Computed values

Formula; Symmetry; Theory; Interband imaginary permittivity ε″ at 0.5 eV; Interband imaginary permittivity ε″ at 0.75 eV; Interband imaginary permittivity ε″ at 1 eV; Interband imaginary permittivity ε″ at 1.25 eV; Interband imaginary permittivity ε″ at 1.5 eV; Interband imaginary permittivity ε″ at 2 eV
Cu₂InLu₂; P4/mbm, No. 127; DFT-r2SCAN; 55; 31; 30; 27; 21; 16
IrMo₂V₅; I4/mmm, No. 139; DFT-r2SCAN; 76; 62; 56; 44; 39; 31